First-principles data

compound  symmetry  functional  bulk modulus [GPa]
tetragonal V<sub>8</sub>Co  I4/mmm  PET-OMat-S (machine-learned potential)  185
orthorhombic ScHfNi<sub>2</sub>Al<sub>4</sub>  Amm2  DFT (r2SCAN)  130
triclinic BiB<sub>3</sub>S<sub>6</sub>  P1  DFT (r2SCAN)  46
monoclinic Ba<sub>2</sub>Mg<sub>4</sub>CoPt  Pm  MACE-MPA-0 (machine-learned potential)  35